Computed values

Ca3Ga2As4 (Pnnm) | HSE06 + SOC | a-axis Seebeck coefficient αa (undoped, T = 600 K) 241 uV/K | a-axis Seebeck coefficient αa (undoped, T = 900 K) 250 uV/K | Seebeck coefficient Sb of the undoped material at 600 K -95 uV/K | undoped c-axis Seebeck coefficient at 600 K -598 uV/K | undoped c-axis Seebeck coefficient at 900 K -449 uV/K
BiScO4 (P2/c) | r2SCAN | B/G 2.19 | longitudinal wave speed cL 5.90 km/s | transverse speed of sound 3.14 km/s | average sound velocity 3.51 km/s | T_Debye 449 K | glass limit of κ_lat 1.3 W m⁻¹ K⁻¹
Ca3B2N4 (Pnnm) | r2SCAN | pressure derivative of the band gap 28.3 meV/GPa | calculated slope of Eg versus the natural logarithm of volume -2.64 eV | bulk modulus (K) 93.1 GPa
a-Hf0.8Al0.2O1.9/gallium nitride insulator-semiconductor interface | r2SCAN (remark: a learned potential made the glass) | density ρ of the insulating film 7.82 g/cm³ | relative permittivity of the insulating film at optical frequencies 3.78
HfCrAl (Amm2) | r2SCAN | B0 114 GPa
YMgInTe3 (Cmcm) | r2SCAN+rVV10 (remark: elastically unstable) | 44 component of the elastic stiffness tensor in Voigt notation -2.7 GPa | 55 component of the elastic stiffness tensor in Voigt notation 23.6 GPa | 66 component of the elastic stiffness tensor in Voigt notation 22.1 GPa
Bi6ZnP2O14F2 (C2/c) | r2SCAN | Vzz(Zn) -18.0 ×10²¹ V/m² | EFG asymmetry parameter η at the Zn site 0.13 | magnitude of e²qQ/h at the Zn site 53.1 MHz | frequency of the uppermost Zn NQR line 15.9 MHz | Vzz(P) 8.32 ×10²¹ V/m² | EFG asymmetry parameter η at the P site 0.11
BaCu2GeS4 (P3121), fluorine replacing sulfur (FS), crystallographic site 6c, frac. coords. [0.05, 0.53, 0.05] | HSE06 | trap level Et − Ev (1+/1-) 1.39 eV | trap depth Ec − Et (1+/1-) 1.00 eV
Pt3Sb (Cmmm) | r2SCAN | average imaginary part of the interband relative permittivity (800–2500 nm) 28
Ba4SrSb3O12 (Im-3m) | r2SCAN | 11 component of the elastic stiffness tensor in Voigt notation 248 GPa | 12 component of the elastic stiffness tensor in Voigt notation 66.8 GPa | 44 component of the elastic stiffness tensor in Voigt notation 63.5 GPa
MgRh3In2 (Cmmm) | r2SCAN | ρ × λ (worst axis) 20.7 ×10⁻¹⁶ Ω m²
NbS4 (C2/c), n-type carriers | r2SCAN + SOC (remark: The undoped crystal's own electrons and holes change the coefficient by 10 μV/K or more up to 10¹⁸ per cm³ at 900 K, and the second set's often at heavier doping and lower temperature too. Those values hang on the gap, and on giving electrons and holes the same relaxation time. r2SCAN usually makes a gap too narrow) | thermopower at 600 K for a doping level of 1e+18 cm⁻³ -678 uV/K | thermopower at 600 K for a doping level of 1e+19 cm⁻³ -480 uV/K | thermopower at 600 K for a doping level of 1e+20 cm⁻³ -287 uV/K | thermopower at 600 K for a doping level of 1e+21 cm⁻³ -121 uV/K
tetragonal tin monoxide (001) covered by cubic bismuth orthosilicate (100) | r2SCAN+rVV10 | work of interfacial separation 0.23 J/m2 | d_min (film–substrate) 2.08 angstrom | interface dipole potential 0.18 eV
Rb3SeF (Pm-3m) | r2SCAN+rVV10 | electron band mass 0.29 m_0
Ca3Ir2Si3 (Cmcm) | r2SCAN | interband contribution to ε2 at 3 eV 8.2 | interband contribution to ε2 at 5 eV 5.5
HgSiF6 (R-3) | vdW-DF2 | V/N 13 Å3/atom
C15H12Cl2N2 (P-1) | r2SCAN + SOC | energy separation of the spin-split valence bands 0.00 meV | spin-splitting coefficient αVB 0.00 eV Å | SOC-induced conduction-band spin splitting 0.00 meV | conduction-band spin-splitting constant α 0.00 eV Å
ScTl2InCl6 (R3), +3% uniaxial strain along [1-100] | PBEsol | lowest zone-center optical phonon frequency (negative if imaginary) 30.39 cm⁻¹ | ⟨ε∞⟩ 4.113 | n_avg (long-wavelength limit, mean over directions) 2.028
Ag2PtF6 (R-3), p-type carriers | r2SCAN + SOC (remark: The holes are so heavy that they may hop rather than move in bands, which the calculation assumes) | thermopower at 600 K for a doping level of 1e+18 cm⁻³ 906 uV/K | thermopower at 600 K for a doping level of 1e+19 cm⁻³ 707 uV/K | thermopower at 600 K for a doping level of 1e+20 cm⁻³ 509 uV/K | thermopower at 600 K for a doping level of 1e+21 cm⁻³ 311 uV/K
Fe2NiAuN (P4/mmm) | r2SCAN (remark: metallic, and in good metals electrons carry most of the heat) | B/G 2.37 | longitudinal wave speed cL 5.23 km/s | transverse speed of sound 2.72 km/s | average sound velocity 3.04 km/s | T_Debye 399 K | glass limit of κ_lat 1.2 W m⁻¹ K⁻¹
PrFe4P12 (Im-3) | r2SCAN | L* (CIELAB colour) 74 | colour parameter a* 2 | CIELAB b* (+ yellow, − blue) 1 | C* value in CIELAB color space 2
MgZn4 (I4/m) | LDA | V/N 15 Å3/atom
NiMnS2 (P-1) | r2SCAN+rVV10 | net magnetization 0.0 μB/atom
Bi6SeO12 (R-3) | r2SCAN | 11 component of the elastic stiffness tensor in Voigt notation 96.4 GPa | 12 component of the elastic stiffness tensor in Voigt notation 51.7 GPa | 13 component of the elastic stiffness tensor in Voigt notation 55.6 GPa | 33 component of the elastic stiffness tensor in Voigt notation 214 GPa | 44 component of the elastic stiffness tensor in Voigt notation 16.8 GPa | 14 component of the elastic stiffness tensor in Voigt notation 13.9 GPa